Simulation summary

BiO₄Sc [Cmmm, No. 65], O monovacancy, 4g site at (0.31, 0, 0) by r2SCAN with HSE06 band edges (remark: further charges may be stable) -> (2+/1+) thermodynamic transition level above the valence band edge 1.21 eV, (2+/1+) thermodynamic transition level below the conduction band edge 0.54 eV, (1+/0) thermodynamic transition level above the valence band edge 1.31 eV, (1+/0) thermodynamic transition level below the conduction band edge 0.43 eV
sinoite (N₂OSi₂), complex formed by H in an interstitial position and H in an interstitial position by PBE0 -> (2+/0) thermodynamic transition level above the valence band edge 2.15 eV
zinc-blende CSi, complex formed by a Si monovacancy and C-site B by DFT-r2SCAN (remark: B_C–v_Si(+1) can rearrange into a lower defect; B_C–v_Si(0) can rearrange into a lower defect) -> (1+/0) thermodynamic transition level above the valence band edge -0.05 eV
NbSeCl3 [P2/c], interstitial H by DFT-HSE06 -> (1+/0) thermodynamic transition level above the valence band edge 0.75 eV, (1+/0) thermodynamic transition level below the conduction band edge 1.06 eV, (0/1-) thermodynamic transition level above the valence band edge 1.58 eV, (0/1-) thermodynamic transition level below the conduction band edge 0.23 eV
PSScSe₃ [P1̄, No. 2], Se-site F, site multiplicity 2, Wyckoff letter i, coordinates 0.12, 0.54, 0.79 by r2SCAN+rVV10 with HSE06 band edges -> (1+/0) thermodynamic transition level above the valence band edge 1.02 eV, (1+/0) thermodynamic transition level below the conduction band edge 0.98 eV, (0/1-) thermodynamic transition level above the valence band edge 1.12 eV, (0/1-) thermodynamic transition level below the conduction band edge 0.88 eV
La₂O₉SiTi₂ [C2/m, No. 12], La monovacancy, site multiplicity 4, Wyckoff letter i, coordinates 0.11, 0, 0.69 by DD-RSH-CAM -> (2+/1+) thermodynamic transition level above the valence band edge 2.32 eV, (2+/1+) thermodynamic transition level below the conduction band edge 3.22 eV, (1+/0) thermodynamic transition level above the valence band edge 2.33 eV, (1+/0) thermodynamic transition level below the conduction band edge 3.21 eV, (0/1-) thermodynamic transition level above the valence band edge 2.43 eV, (0/1-) thermodynamic transition level below the conduction band edge 3.10 eV
GeMgN₂ [I4̄2d, No. 122], Ge self-interstitial by r2SCAN with HSE06 band edges (remark: further charges may be stable) -> (1+/0) thermodynamic transition level above the valence band edge 3.32 eV, (1+/0) thermodynamic transition level below the conduction band edge 0.64 eV
luzonite-type Ga₀.₇₅Al₀.₂₅As, As self-interstitial by r2SCAN with HSE06 band edges -> (1+/0) thermodynamic transition level above the valence band edge 0.90 eV, (1+/0) thermodynamic transition level below the conduction band edge 0.76 eV, (0/1-) thermodynamic transition level above the valence band edge 0.92 eV, (0/1-) thermodynamic transition level below the conduction band edge 0.74 eV
double perovskite O₆SbSmSr₂, Sr-site Li by r2SCAN with HSE06 band edges (remark: 4f levels left out) -> (0/1-) thermodynamic transition level above the valence band edge 1.09 eV, (0/1-) thermodynamic transition level below the conduction band edge 4.54 eV
Ca₂GeN₄Si [I4̄, No. 82], Si monovacancy by r2SCAN with HSE06 band edges -> (3-/4-) thermodynamic transition level above the valence band edge 3.08 eV, (3-/4-) thermodynamic transition level below the conduction band edge 1.93 eV
K2Ge(IO3)6 [R-3], N on O's site, site 18f at 0.08 0.16 0.1 by r2SCAN with HSE06 band edges -> (3+/2+) thermodynamic transition level above the valence band edge 1.16 eV, (3+/2+) thermodynamic transition level below the conduction band edge 3.37 eV, (0/1-) thermodynamic transition level above the valence band edge 1.83 eV, (0/1-) thermodynamic transition level below the conduction band edge 2.70 eV
Cd2BeO3 [Cmc21], Cd vacancy by r2SCAN with HSE06 band edges -> (1-/2-) thermodynamic transition level above the valence band edge 1.35 eV, (1-/2-) thermodynamic transition level below the conduction band edge 0.79 eV
amorphous Al2SiO5, interstitial Na, mean over sites by DFT-HSE06 (remark: this method failed its lab check; a learned potential made the glass; HSE06 spreads holes too much in silica; the carrier often lies away from the defect) -> (1+/0) thermodynamic transition level above the valence band edge 5.29 eV, (1+/0) thermodynamic transition level below the conduction band edge 0.45 eV
LuNbO₄ [P2/c, No. 13], O-site N, 4g site at (0.26, 0.44, 0.98) by DFT-HSE06 (remark: further charges may be stable) -> (3+/2+) thermodynamic transition level above the valence band edge 1.75 eV, (3+/2+) thermodynamic transition level below the conduction band edge 3.22 eV, (2+/1-) thermodynamic transition level above the valence band edge 1.95 eV, (2+/1-) thermodynamic transition level below the conduction band edge 3.02 eV
alpha-quartz O₂Si, complex formed by O-site N and Si-site Al by DFT-r2SCAN -> (1+/0) thermodynamic transition level above the valence band edge 0.45 eV, (0/1-) thermodynamic transition level above the valence band edge 2.24 eV, (1-/2-) thermodynamic transition level above the valence band edge 4.72 eV
Bi₂O₅Sr₂ [P2₁/m, No. 11], O monovacancy, 4f site at (0.17, 0.51, 0.41) by DFT-HSE06 (remark: further charges may be stable) -> (2+/1+) thermodynamic transition level above the valence band edge 1.59 eV, (2+/1+) thermodynamic transition level below the conduction band edge 1.62 eV, (1+/0) thermodynamic transition level above the valence band edge 1.95 eV, (1+/0) thermodynamic transition level below the conduction band edge 1.26 eV
YB3O6 [Ibam], B vacancy, site 4b at 0.5 0 0.25 by DFT-HSE06 (remark: further charges may be stable) -> (1-/2-) thermodynamic transition level above the valence band edge 2.28 eV, (1-/2-) thermodynamic transition level below the conduction band edge 4.65 eV, (2-/3-) thermodynamic transition level above the valence band edge 2.42 eV, (2-/3-) thermodynamic transition level below the conduction band edge 4.51 eV
ordered Hf₀.₅Zr₀.₅O₂ [P1̄, No. 2], Hf-site Co by DFT-HSE06 (remark: further charges may be stable) -> (1-/2-) thermodynamic transition level above the valence band edge 1.94 eV, (1-/2-) thermodynamic transition level below the conduction band edge 3.48 eV
AgAlSSe [Cc, No. 9], Ag-site Sr by DFT-HSE06 -> (1+/0) thermodynamic transition level above the valence band edge 2.64 eV, (1+/0) thermodynamic transition level below the conduction band edge 0.04 eV
AgTe₂Y [P4̄2₁m, No. 113], Y-site Zr by r2SCAN+rVV10 with HSE06 band edges -> (1+/0) thermodynamic transition level above the valence band edge 0.77 eV, (1+/0) thermodynamic transition level below the conduction band edge 0.68 eV, (0/1-) thermodynamic transition level above the valence band edge 1.38 eV, (0/1-) thermodynamic transition level below the conduction band edge 0.07 eV
CaCuN [P42/mmc], Ho on Ca's site by DFT-HSE06 (remark: further charges may be stable; 4f levels left out) -> (1+/0) thermodynamic transition level above the valence band edge 1.37 eV, (1+/0) thermodynamic transition level below the conduction band edge 0.01 eV
YAM (Al₂O₉Y₄), Y self-interstitial by r2SCAN with HSE06 band edges -> (0/1-) thermodynamic transition level above the valence band edge 5.66 eV, (0/1-) thermodynamic transition level below the conduction band edge 0.47 eV
ordered ZnSe₀.₇₅S₀.₂₅ [P4̄3m, No. 215], Zn monovacancy by DFT-HSE06 -> (2+/0) thermodynamic transition level above the valence band edge 0.36 eV, (2+/0) thermodynamic transition level below the conduction band edge 2.22 eV
C₁₇H₁₅N₃O₄S [P1̄, No. 2], O-site Cl, site multiplicity 2, Wyckoff letter i, coordinates 0.48, 0.56, 0.74 by r2SCAN+rVV10 with HSE06 band edges -> (1+/0) thermodynamic transition level above the valence band edge 0.51 eV, (1+/0) thermodynamic transition level below the conduction band edge 2.42 eV, (0/1-) thermodynamic transition level above the valence band edge 2.56 eV